Calculated properties

Formula & Space group & System & Method & Result \\
\hline
K3Ge(OH)S3·H2O & P-1 & F on S's site, site 2i at 0.16 0.89 0.74, in equilibrium with the phases into which the crystal would decompose & r2SCAN with HSE06 band edges & formation energy with Fermi level at valence band top (charge +1) -0.97 eV; formation energy with Fermi level at valence band top (charge 0) 1.79 eV; formation energy with Fermi level at valence band top (charge -1) 4.11 eV \\
Al2Si2O7 & C2/c & P on Si's site, in the growth that favours it most & r2SCAN with HSE06 band edges & formation energy with Fermi level at valence band top (charge +1) -3.09 eV; formation energy with Fermi level at valence band top (charge -1) 8.49 eV \\
ordered Ge$_{0.1875}$Si$_{0.8125}$ & P1 & substitutional Ga impurity at the Ge site, 1a position (0.5, 0.82, 0.06), optimal growth conditions for forming this defect & r2SCAN with HSE06 band edges & formation energy with Fermi level at valence band top (charge 0) 0.86 eV; formation energy with Fermi level at valence band top (charge -1) 0.89 eV \\
Cu2Al2TeSe3 & C2 & Mg on Al's site, in the growth that favours it most & r2SCAN with HSE06 band edges & formation energy with Fermi level at valence band top (charge 0) 1.33 eV; formation energy with Fermi level at valence band top (charge -1) 1.41 eV \\